Computed values

formula	symmetry	method	result
olivine-type Ca₂SiSe₄	-	r2SCAN+rVV10	elastic constant (C11) 46.5 GPa; elastic constant (C12) 32.1 GPa; elastic constant (C13) 26.5 GPa; elastic constant (C22) 60.8 GPa; elastic constant (C23) 31.3 GPa; elastic constant (C33) 80.9 GPa
Ba(O₂)F₃	P1̄	r2SCAN+rVV10	elastic constant (C45) -1.3 GPa; elastic constant (C46) -0.1 GPa; elastic constant (C56) 0.7 GPa
HfZr₂Cu₃Al₃	Amm2	r²SCAN	elastic constant (C11) 201 GPa; elastic constant (C12) 104 GPa; elastic constant (C13) 98.7 GPa; elastic constant (C22) 227 GPa; elastic constant (C23) 79.7 GPa; elastic constant (C33) 230 GPa
Sc₆RuSb₂	P6̄2m	r²SCAN	elastic constant (C11) 133 GPa; elastic constant (C12) 64.7 GPa; elastic constant (C13) 55.0 GPa; elastic constant (C33) 117 GPa; elastic constant (C44) 56.9 GPa
Ba3Pd2As3	Cmcm	r2SCAN+rVV10	elastic constant (C44) 32.3 GPa; elastic constant (C55) 31.6 GPa; elastic constant (C66) 20.1 GPa
CoNi	Pmmn	r²SCAN	elastic constant (C44) 90.1 GPa; elastic constant (C55) 79.2 GPa; elastic constant (C66) 76.8 GPa
TiTaMoIr	F4̄3m	r²SCAN	elastic constant (C11) 471 GPa; elastic constant (C12) 139 GPa; elastic constant (C44) 101 GPa
Sr₃Pd₄Al₇	C2/m	r²SCAN	elastic constant (C11) 112 GPa; elastic constant (C12) 44.2 GPa; elastic constant (C13) 35.6 GPa; elastic constant (C22) 156 GPa; elastic constant (C23) 35.3 GPa; elastic constant (C33) 89.8 GPa
C₁₄H₁₅NO₂S	P1̄	r2SCAN+rVV10	elastic constant (C45) 2.1 GPa; elastic constant (C46) -0.6 GPa; elastic constant (C56) 2.1 GPa
Sm₃Zn₁₁	Immm	r²SCAN	elastic constant (C44) 53.5 GPa; elastic constant (C55) 34.3 GPa; elastic constant (C66) 49.6 GPa
Si (elemental silicon)	P2₁/m	r²SCAN	elastic constant (C46) 11.9 GPa
BaB₂Se₄	Cc	r2SCAN+rVV10 and r2SCAN	elastic constant (C44) 23.2 GPa; elastic constant (C55) 22.6 GPa; elastic constant (C66) 16.8 GPa; elastic constant (C15) -9.7 GPa; elastic constant (C25) -2.0 GPa; elastic constant (C35) -23.7 GPa
HfMnAu₄	C2/m	r²SCAN	elastic constant (C11) 248 GPa; elastic constant (C12) 121 GPa; elastic constant (C13) 107 GPa; elastic constant (C22) 173 GPa; elastic constant (C23) 134 GPa; elastic constant (C33) 181 GPa
FePt4	C2	r²SCAN	elastic constant (C46) 13.2 GPa
Fe₂NiCu	Pmmm	r²SCAN	elastic constant (C11) 338 GPa; elastic constant (C12) 139 GPa; elastic constant (C13) 59.2 GPa; elastic constant (C22) 271 GPa; elastic constant (C23) 131 GPa; elastic constant (C33) 355 GPa
Mg3Au4Al7	C2/m	r²SCAN	elastic constant (C46) 0.4 GPa
BaPd₄Ge₄	I4/m	r²SCAN	elastic constant (C11) 125 GPa; elastic constant (C12) 86.7 GPa; elastic constant (C13) 53.8 GPa; elastic constant (C33) 191 GPa; elastic constant (C44) 16.7 GPa; elastic constant (C66) 47.1 GPa
C₁₈H₁₈Eu₂N₂O₂₂	P1̄	r2SCAN+rVV10	elastic constant (C45) 7.9 GPa; elastic constant (C46) -4.6 GPa; elastic constant (C56) -0.8 GPa
LaIrGeN	P4/nmm	r²SCAN	elastic constant (C11) 231 GPa; elastic constant (C12) 103 GPa; elastic constant (C13) 112 GPa; elastic constant (C33) 315 GPa; elastic constant (C44) 74.0 GPa; elastic constant (C66) 88.4 GPa
ZrS₂I₂	P1̄	r2SCAN+rVV10	elastic constant (C44) 8.4 GPa; elastic constant (C55) 3.2 GPa; elastic constant (C66) 17.6 GPa; elastic constant (C14) 0.3 GPa; elastic constant (C15) -0.4 GPa; elastic constant (C16) 0.4 GPa
Ca₂ZnGa	Fm3̄m	r²SCAN	elastic constant (C11) 58.3 GPa; elastic constant (C12) 31.4 GPa; elastic constant (C44) 42.4 GPa
Gd2RuO6	C2/c	r²SCAN	elastic constant (C44) 49.9 GPa; elastic constant (C55) 58.1 GPa; elastic constant (C66) 34.6 GPa; elastic constant (C15) 7.6 GPa; elastic constant (C25) 5.6 GPa; elastic constant (C35) 15.1 GPa
HfCrGe	P6̄2m	r²SCAN	elastic constant (C11) 267 GPa; elastic constant (C12) 69.8 GPa; elastic constant (C13) 91.2 GPa; elastic constant (C33) 191 GPa; elastic constant (C44) 115 GPa
La₃Mg₂Pt₃In	Amm2	r²SCAN	elastic constant (C44) 27.4 GPa; elastic constant (C55) 34.1 GPa; elastic constant (C66) 38.0 GPa